DFT results

K5AlGe8 (R-3m) by r2SCAN+SOC -> r²SCAN energy gap with spin-orbit interaction 1.43 eV
LiPaO<sub>3</sub> (Pnma, no. 62) by r2SCAN+SOC -> r²SCAN energy gap with spin-orbit interaction 2.90 eV
KAtBr<sub>4</sub> (I4/mcm, no. 140) by r2SCAN+SOC -> r²SCAN energy gap with spin-orbit interaction 2.01 eV
MgAl<sub>2</sub>Te<sub>4</sub> (I-4, no. 82) by r2SCAN+SOC -> r²SCAN energy gap with spin-orbit interaction 2.35 eV
Ag2BeSiTe4 (I-4) by r2SCAN+SOC -> r²SCAN energy gap with spin-orbit interaction 1.11 eV